Computed values

When VTcI₆ [Pmn2₁] is calculated with r2SCAN+rVV10, the total magnetic moment is 0.00 μB/formula unit. We ran r2SCAN on Mn₂Co₄GaAl [P4/mmm] and found that its total magnetic moment is 8.55 μB/formula unit. We ran HSE06 on YbAs [Fm-3m] and found that its total magnetic moment is 0.7 μB/formula unit. When indium orthovanadate (InVO₄) [P2₁] is calculated with r2SCAN, the total magnetic moment is 0.00 μB/formula unit. When TlTaWO₆ [Imma] is calculated with r2SCAN, the total magnetic moment is 0.00 μB/formula unit. We ran HSE06 on WFeCo₄ [F-43m] (remark: another spin order may be lower) and found that its total magnetic moment is 10.00 μB/formula unit. We ran r2SCAN+rVV10 on HfHCl [R-3m] and found that its total magnetic moment is 0.00 μB/formula unit. We ran r2SCAN on V₃MoO₆ [R3] (remark: doubtful; other calculations of this phase find no net moment) and found that its total magnetic moment is 3.0 μB/formula unit. We ran r2SCAN on Lu₂PdO₄ [P2₁/c] and found that its total magnetic moment is 0.00 μB/formula unit. We ran LDA on spinel nickel orthogermanate (remark: other calculations of this phase find no net moment) and found that its total magnetic moment is 4.00 μB/formula unit. We ran HSE06 on NiVO4 [Imma] (remark: other calculations of this phase find no net moment) and found that its total magnetic moment is 1.00 μB/formula unit. When Ni₃Co₄Ge₂ [P-3m1] is calculated with PBEsol+SOC (remark: another spin order may be lower), the total magnetic moment is 4.46 μB/formula unit. When SrNiH₂O [P4/mmm] is calculated with r2SCAN, the total magnetic moment is 0.00 μB/formula unit. We ran r2SCAN on NaZnP [P6₃/mmc] and found that its total magnetic moment is 0.00 μB/formula unit. When Ba₂MnCdO₄ [P4/mmm] is calculated with optB86b-vdW+U, the total magnetic moment is 0.00 μB/formula unit. When Au₁₈Al₁₇PS₃₆ [P-3m1] is calculated with B3LYP, the total magnetic moment is 0.00 μB/formula unit. When LiVCl4 [P2/c] is calculated with r2SCAN+rVV10 (remark: the magnetic order is undecided), the total magnetic moment is 2.00 μB/formula unit. We ran HSE06 on La₂Co₁₇ [R-3m] and found that its total magnetic moment is 30.82 μB/formula unit. We ran HSE06 on dicobalt germanide (Co₂Ge) [Pnma] (remark: doubtful: the cells may be in different spin or electronic states, so their differences needn't come from the stated change) and found that its total magnetic moment is 2.55 μB/formula unit. We ran HSE12s on Nb₅Fe [C2/m] (remark: another spin order may be lower) and found that its total magnetic moment is 1.16 μB/formula unit. We ran r2SCAN on rock-salt LaTe [Fm-3m] and found that its total magnetic moment is 0.00 μB/formula unit. We ran HSE03 on BaCoSi [P4/nmm] and found that its total magnetic moment is 0.23 μB/formula unit. We ran r2SCAN on CoAu5In2 [Pm] (remark: another spin order may be lower) and found that its total magnetic moment is 1.88 μB/formula unit. We ran r2SCAN on ScZrSi₂ [Pmmn] and found that its total magnetic moment is 0.00 μB/formula unit. We ran r2SCAN+rVV10 on ZnBe₄Te₅ [I-4m2] and found that its total magnetic moment is 0.00 μB/formula unit. When CoN2Se2 [C2/m] is calculated with r2SCAN+rVV10, the total magnetic moment is 0.00 μB/formula unit. When B20 cobalt monogermanide [P2₁3] is calculated with r2SCAN, the total magnetic moment is 0.00 μB/formula unit. We ran r2SCAN+U on Ga2CrMoO6 [C2/c] and found that its total magnetic moment is 0.00 μB/formula unit. When Zn₃Zr₂O₇ [Cmc2₁] is calculated with r2SCAN+rVV10, the total magnetic moment is 0.00 μB/formula unit. We ran r2SCAN on Lu₂Cu₂Ag [P4/mbm] and found that its total magnetic moment is 0.00 μB/formula unit. When Ti₃V₂WRh₃Ga₃ [Imm2] is calculated with LDA (remark: another spin order may be lower), the total magnetic moment is 6.46 μB/formula unit. We ran HSE06+D3 on AgCuP₂N₄ [I-4] and found that its total magnetic moment is 0.00 μB/formula unit.